At the r²SCAN level, MgIr2Al3 (Cmmm) shows a bare plasma frequency ωpl of 6.27 eV, a √⟨v_F²⟩ of 10.6 ×10⁵ m/s, a figure of merit ρ0λ of 13.7 ×10⁻¹⁶ Ω m², a minimum plasma energy ħω_p of 5.63 eV, a maximum plasma frequency of 6.93 eV and an electrical resistivity times electron mean free path (ρ·λ) for transport along the best axis of 12.8 ×10⁻¹⁶ Ω m².

At the HSE06 level, Gd2O2Se (P-3m1) shows a high-frequency dielectric constant of 5.05, an index of refraction of 2.25, a birefringence magnitude of 0.006, a reflectivity below the band gap of 0.148 and an αe of 12.4 Å³ per formula unit.